First-principles data

1. PbBaBr (space group R$\bar{3}$m): r2SCAN+D3(BJ) unit-cell volume (hexagonal axes) 673.5 Å³, number of atoms in the cell 18
2. In$_{3}$Ba$_{7}$O$_{2}$ (space group Cmmm): r2SCAN meta-GGA unit cell volume 804.7 Å³, number of formula units Z 2
3. magnesium orthovanadate (space group R$\bar{3}$m): HSE06 hybrid DFT unit-cell volume (hexagonal axes, Z = 3) 427.0 Å³, volume per atom 10.95 Å³
4. Ba2GeSe2S2 (space group P21/m): r2SCAN+rVV10 unit cell volume (14 atoms) 405.4 Å³